Na₂InGa in F4̄3m, #216 was studied in PBEsol+D3(BJ), where its cell volume V equals 329.7 Å³ and its number of formula units Z equals 4.
Within r2SCAN, CoPt3As8 in R-3 is found to have a cell volume V (hexagonal axes, Z = 3) of 628.2 Å³.
wurtzite GaAs in P63mc was studied in PBE, where its cell volume V equals 94.77 Å³ and its number of formula units Z equals 2.
SrTiO₃ in Amm2, #38 was studied in PET-MAD-S 1.6 (machine-learned potential), where its cell volume V (Z = 2) equals 119.5 Å³ and its volume per atom equals 11.95 Å³.
Within r2SCAN+rVV10, Cs₂CuAlCl₆ in I4̄2m, #121 is found to have a cell volume V of 694.8 Å³ and a number of atoms in the cell of 20.
KYbSiS₄ in P2₁, #4 was studied in optB86b-vdW, where its cell volume V (Z = 2) equals 334.7 Å³ and its volume per atom equals 23.91 Å³.
Within PBE, La₂SSe₂ in P6̄m2, #187 is found to have a cell volume V of 175.6 Å³ and a number of atoms in the cell of 5.
CsTa2Se4 in P-6m2 was studied in r2SCAN, where its cell volume V (Z = 2) equals 387.7 Å³.